Computed values

crystal; symmetry; functional; largest linear electro-optic coefficient [pm/V]; largest EO figure of merit n³r [pm/V]; largest n³r divided by the dielectric constant along the field [pm/V]
hexagonal MoSeS (molybdenum sulfide selenide); P6̄m2; r²SCAN and r²SCAN+rVV10; 0.18; 11.3; 0.72
tetragonal ZnBeGe₂N₄; I4̄; r2SCAN; 0.19; 2.28; 0.24
rhombohedral BaSc₂O(BO₃)₂; R32; r2SCAN; 2.73; 11.7; 1.79
LaAl3(BO3)4; R32; r2SCAN; 1.14; 6.67; 0.66
monoclinic Ag₄CdSi₂S₇; Cc; r2SCAN; 2.84; 42.5; 4.50
tetragonal MgZrWO₆; P4₂nm; r2SCAN; 8.56; 97.8; 3.22
tetragonal Cu₂ZnSiSe₄ (copper zinc silicon selenide); I4̄2m; r2SCAN; 2.19; 53.3; 4.98
monoclinic YSiF₇; P2₁; r2SCAN; 1.11; 3.42; 0.51
tetragonal InGeNbO₆; P4₂nm; r2SCAN; 5.54; 64.1; 3.38
rhombohedral BiScO₃ (bismuth scandate); R3m; r2SCAN; 7.68; 78.0; 6.66
rhombohedral P₂TeS₆; R3; r²SCAN and r²SCAN+rVV10; 5.70; 129; 7.22
monoclinic Mg₂(AsO₄)F; Cc; r2SCAN; 0.66; 2.83; 0.41